When Ba6SrYb2Al6O18 in Pnnm, #58 is calculated with Boltzmann equation in r2SCAN, the share of the lattice thermal conductivity that is tunnelling between modes at 600 K by the Boltzmann equation in r2SCAN is 47.00 % and the mean width of the phonons, as a share of their frequency, at 600 K by the Boltzmann equation in r2SCAN is 5.30 %.